Simulation summary

Task: estimate the HSE06 hybrid DFT result for interstitial O in LaSbO4 (P21/c).
Answer: (2+/+) double donor level above the valence band 0.86 eV, (2+/+) double donor level below the conduction band 4.10 eV, (+/0) donor level above the valence band 1.03 eV, donor ionization energy (+/0) 3.93 eV, (0/2-) transition level above the valence band 2.96 eV and (0/2-) transition level below the conduction band 2.00 eV

Task: estimate the HSE06 hybrid DFT result for the B_{C}-Be_{Si} complex in 4H-SiC (remark: B_C–Be_Si(+3) can rearrange into a lower defect; B_C–Be_Si(+2) can rearrange into a lower defect; B_C–Be_Si(+2) has rearranged away from the named sites; B_C–Be_Si can rearrange into a lower defect).
Answer: (3+/2+) triple donor level above the valence band 0.29 eV and (3+/2+) triple donor level below the conduction band 2.85 eV